Calculated properties

formula  symmetry  case  theory  remark  result
La2B4O9  P-1, triclinic  positive charge carriers (holes)  r²SCAN+SOC  The holes are so heavy that they may hop rather than move in bands, which the calculation assumes  S (600 K, doping 1e+18 cm⁻³) 781 μV K⁻¹; S (600 K, doping 1e+19 cm⁻³) 583 μV K⁻¹; S (600 K, doping 1e+20 cm⁻³) 384 μV K⁻¹; S (600 K, doping 1e+21 cm⁻³) 184 μV K⁻¹
ScPtP  Pnma, orthorhombic  CB electrons  HSE06+SOC  -  S (600 K, doping 1e+18 cm⁻³) -16 μV K⁻¹; S (600 K, doping 1e+19 cm⁻³) -17 μV K⁻¹; S (600 K, doping 1e+20 cm⁻³) -28 μV K⁻¹; S (600 K, doping 1e+21 cm⁻³) -31 μV K⁻¹
CdAl4O7  C2/c, monoclinic  positive charge carriers (holes)  HSE06+SOC  -  S (600 K, doping 1e+18 cm⁻³) 718 μV K⁻¹; S (600 K, doping 1e+19 cm⁻³) 520 μV K⁻¹; S (600 K, doping 1e+20 cm⁻³) 320 μV K⁻¹; S (600 K, doping 1e+21 cm⁻³) 108 μV K⁻¹
ZnTiTeO6  P-31c, trigonal  CB electrons  HSE06+SOC  -  S (600 K, doping 1e+18 cm⁻³) -653 μV K⁻¹; S (600 K, doping 1e+19 cm⁻³) -455 μV K⁻¹; S (600 K, doping 1e+20 cm⁻³) -261 μV K⁻¹; S (600 K, doping 1e+21 cm⁻³) -93 μV K⁻¹
Y4C3  I-43d  holes  HSE06+SOC  -  S (600 K, doping 1e+18 cm⁻³) 530 μV K⁻¹; S (600 K, doping 1e+19 cm⁻³) 334 μV K⁻¹; S (600 K, doping 1e+20 cm⁻³) 155 μV K⁻¹; S (600 K, doping 1e+21 cm⁻³) 45 μV K⁻¹
LaAlWO6  P312, trigonal  positive charge carriers (holes)  HSE06+SOC  -  S (600 K, doping 1e+18 cm⁻³) 812 μV K⁻¹; S (600 K, doping 1e+19 cm⁻³) 614 μV K⁻¹; S (600 K, doping 1e+20 cm⁻³) 416 μV K⁻¹; S (600 K, doping 1e+21 cm⁻³) 227 μV K⁻¹
Zr2Ni2AlBi  I-42d  holes  HSE06+SOC  -  S (600 K, doping 1e+18 cm⁻³) 463 μV K⁻¹; S (600 K, doping 1e+19 cm⁻³) 558 μV K⁻¹; S (600 K, doping 1e+20 cm⁻³) 365 μV K⁻¹; S (600 K, doping 1e+21 cm⁻³) 179 μV K⁻¹
K2NaInAs2  Ibam, orthorhombic  CB electrons  r²SCAN+SOC  -  S (600 K, doping 1e+18 cm⁻³) -354 μV K⁻¹; S (600 K, doping 1e+19 cm⁻³) -174 μV K⁻¹; S (600 K, doping 1e+20 cm⁻³) -94 μV K⁻¹
wurtzite indium(III) nitride  -  CB electrons  HSE06+SOC  -  S (600 K, doping 1e+18 cm⁻³) -253 μV K⁻¹; S (600 K, doping 1e+19 cm⁻³) -101 μV K⁻¹
ordered Hg0.25Zn0.75Se  Pmn2_1, orthorhombic  positive charge carriers (holes)  HSE06+SOC  -  S (600 K, doping 1e+18 cm⁻³) 580 μV K⁻¹; S (600 K, doping 1e+19 cm⁻³) 384 μV K⁻¹; S (600 K, doping 1e+20 cm⁻³) 205 μV K⁻¹; S (600 K, doping 1e+21 cm⁻³) 75 μV K⁻¹
Rb2(H3PO4)(SeO4)  Pc, monoclinic  CB electrons  r²SCAN+SOC  -  S (600 K, doping 1e+18 cm⁻³) -533 μV K⁻¹; S (600 K, doping 1e+19 cm⁻³) -337 μV K⁻¹; S (600 K, doping 1e+20 cm⁻³) -155 μV K⁻¹; S (600 K, doping 1e+21 cm⁻³) -36 μV K⁻¹
Sr2AlO3F  P4/nmm  electrons  HSE06+SOC  -  S (600 K, doping 1e+18 cm⁻³) -502 μV K⁻¹; S (600 K, doping 1e+19 cm⁻³) -306 μV K⁻¹; S (600 K, doping 1e+20 cm⁻³) -132 μV K⁻¹; S (600 K, doping 1e+21 cm⁻³) -46 μV K⁻¹
GeP2Se6  R3, rhombohedral  positive charge carriers (holes)  HSE06+SOC  -  S (600 K, doping 1e+18 cm⁻³) 766 μV K⁻¹; S (600 K, doping 1e+19 cm⁻³) 568 μV K⁻¹; S (600 K, doping 1e+20 cm⁻³) 370 μV K⁻¹; S (600 K, doping 1e+21 cm⁻³) 182 μV K⁻¹
LaMg3Bi3  R-3  electrons  r²SCAN+SOC  The undoped crystal's own electrons and holes change the coefficient by 10 μV/K or more up to 10¹⁹ per cm³ at 600 K and up to 10¹⁹ at 900 K, and the second set's often at heavier doping and lower temperature too. Those values, of which some even have their sign reversed, hang on the gap, and on giving electrons and holes the same relaxation time. r2SCAN usually makes a gap too narrow. HSE06 gives these bands a gap of 0.48 eV  S (600 K, doping 1e+18 cm⁻³) -254 μV K⁻¹; S (600 K, doping 1e+19 cm⁻³) -484 μV K⁻¹; S (600 K, doping 1e+20 cm⁻³) -297 μV K⁻¹; S (600 K, doping 1e+21 cm⁻³) -103 μV K⁻¹
CuPt-ordered In2AsP  R3m  holes  r²SCAN+SOC  The undoped crystal's own electrons and holes change the coefficient by 10 μV/K or more up to 10¹⁸ per cm³ at 600 K and up to 10¹⁹ at 900 K, and the second set's often at heavier doping and lower temperature too. Those values, of which some even have their sign reversed, hang on the gap, and on giving electrons and holes the same relaxation time. r2SCAN usually makes a gap too narrow. HSE06 gives these bands a gap of 0.74 eV  S (600 K, doping 1e+18 cm⁻³) 518 μV K⁻¹; S (600 K, doping 1e+19 cm⁻³) 363 μV K⁻¹; S (600 K, doping 1e+20 cm⁻³) 195 μV K⁻¹; S (600 K, doping 1e+21 cm⁻³) 79 μV K⁻¹
AgScV2O7  C2, monoclinic  CB electrons  HSE06+SOC  -  S (600 K, doping 1e+18 cm⁻³) -764 μV K⁻¹; S (600 K, doping 1e+19 cm⁻³) -566 μV K⁻¹; S (600 K, doping 1e+20 cm⁻³) -369 μV K⁻¹; S (600 K, doping 1e+21 cm⁻³) -181 μV K⁻¹